DFT results

Cs2InCrF6 in Fm-3m by r2SCAN+U -> largest spin moment within a sphere 2.43 μB
CuGa2O4 in I41/amd by r2SCAN+U -> largest spin moment within a sphere 0.74 μB
Tl3Mg2USe6 in C2/m by r2SCAN+rVV10 -> largest spin moment within a sphere 1.39 μB
CeNpS4 in P4/mmm by r2SCAN meta-GGA -> largest spin moment within a sphere 2.94 μB
GeVMoO6 in Pc by r2SCAN+U -> largest spin moment within a sphere 1.06 μB, mean spin splitting in the top 1 eV of filled states 0.014 eV, mean spin splitting in the bottom 1 eV of empty states 0.014 eV, best other order less best altermagnet 11 meV per magnetic atom
Li3Ce2PaSe6 in C2/m by r2SCAN meta-GGA -> largest spin moment within a sphere 1.23 μB
MgTiCu2 in P4/mmm by r2SCAN meta-GGA -> largest spin moment within a sphere 0.41 μB
Sr2Cr2O5N in P4/mmm by r2SCAN+U -> largest spin moment within a sphere 1.54 μB
SrCa7Mn6Ti2O24 in Amm2 by r2SCAN+U -> largest spin moment within a sphere 2.52 μB, mean spin splitting in the top 1 eV of filled states 0.014 eV, mean spin splitting in the bottom 1 eV of empty states 0.007 eV, best other order less best altermagnet 1.9 meV per magnetic atom
Ta3Mo2Fe in P4/mmm by r2SCAN meta-GGA -> largest spin moment within a sphere 1.83 μB